Calculated properties

| Compound | Symmetry | System | lab value | Functional | Remark | Result |
|---|---|---|---|---|---|---|
| HfZrO₄ (HZO) | Pc, monoclinic | La atom occupying a Hf lattice site adjacent to a La atom occupying a Hf lattice site, an ordered alloy | - | HSE | La_Hf–La_Hf(-2) can rearrange into a lower defect; La_Hf–La_Hf can rearrange into a lower defect | E_bind (positive if bound) for EF = Ev + Eg/2 -0.26 eV; E_bind (positive if bound) for n-type limit, EF = Ec -0.26 eV |
| defect chalcopyrite zinc thiogallate | I4̄, tetragonal | S-on-Ga antisite defect, site 2c at 0 0.5 0.25 | - | r2SCAN with HSE06 band edges | further charges may be stable | photoluminescence linewidth at room temperature for recombination of a conduction-band electron with the defect in charge state 0 0.37 eV |
| La6ZnIn5 | Cmmm | - | - | r²SCAN | - | mean atoms-in-molecules (AIM) charge on La 1.20 e; mean atoms-in-molecules (AIM) charge on Zn -0.98 e; mean atoms-in-molecules (AIM) charge on In -1.24 e |
| K2NaCdF6 | P21/c | - | - | HSE | - | computed min. direct gap 0.44 eV |
| ZnMnCr2F8 | C2/m | - | - | r2SCAN+U | - | nearest-neighbour Cr–F distance 1.98 Å; nearest-neighbour Zn–F distance 1.98 Å; nearest-neighbour Mn–F distance 2.06 Å |
| ZnSe(110)/LiZnP(110) | - | - | - | r2SCAN+rVV10 | - | W_sep 1.30 J m⁻²; minimum distance across the interface d_min 2.37 Å; interface dipole 0.800 eV |
| PdBaSe₂ | Cmcm, orthorhombic | - | - | r2SCAN+rVV10 | - | electron DOS mass mde 0.47 m_0; electron effective density of states (Nc) at room temperature 8.1e+18 cm^-3; energy distance from the lowest conduction band to the next 1.47 eV; hole eff. mass 1.7 m_0; valence band DOS mass 4.8 m_0; hole effective density of states (Nv) at room temperature 2.7e+20 cm^-3 |
| NbSc | P2₁/m, monoclinic | - | - | r²SCAN | - | absorption cross section per particle volume (C_abs/V) for a small sphere immersed in water, 400 to 700 nm 11 μm²/μm³; absorption cross section per particle volume (C_abs/V) for a small sphere immersed in water, 700 to 1350 nm 3.3 μm²/μm³ |
| Nb₃BAs | Cmcm, orthorhombic | - | - | r²SCAN | - | N(EF) 0.47 per eV per atom |
| In₂Te₂S | Cc, monoclinic | - | - | r2SCAN+rVV10 | - | E_f -0.49 eV per atom |
| zircon-type gadolinium vanadate | - | - | density 5.48 g/cm³ (zircon, single crystal) | r2SCAN+U | - | density 5.48 g/cm³; decomposition energy ΔEd (compound minus competing phases) -204 meV atom⁻¹ |
| WVB₂ | Amm2, orthorhombic | - | - | r²SCAN | - | principal component of the electric field gradient at the vanadium site -0.55 ×10²¹ V/m²; (Vxx − Vyy)/Vzz at the V site 0.57; size of the V NMR quadrupolar coupling CQ 0.695 MHz; position of the highest-frequency peak in the vanadium NQR spectrum 0.144 MHz; principal component of the electric field gradient at the tungsten site -7.67 ×10²¹ V/m²; (Vxx − Vyy)/Vzz at the W site 0.81 |
| HgMg₃S₄ | Pmn2₁, orthorhombic | Hg-on-S antisite defect, site 2a at 0 0.84 0.11, in the growth that favours it most | - | r2SCAN with HSE06 band edges | further charges may be stable | E_form (EF at midgap) 2.53 eV |
| tetradymite-type Hf₂PTe₂ | - | - | - | PBEsol + SOC | - | ωp 3.8 eV; ⟨v_F²⟩^(1/2) 0.60 ×10⁶ m/s; spin-summed density of states at the Fermi energy 0.36 per eV per atom; electron-phonon coupling strength 0.37; transport electron-phonon coupling constant 0.48; phonon energy ħω where cumulative λtr(ω) reaches λtr/2 11 meV |
| GaₓIr₁₋ₓN (x = 0.633) | P6₃mc, hexagonal | chemically disordered alloy | - | r²SCAN | - | E_f 0.04 eV per atom |
| InCuSc | P6̄m2, hexagonal | - | - | r²SCAN | - | CIELAB lightness 74; CIELAB a* 6; b* (CIELAB color) 9; CIE 1976 a,b chroma 11 |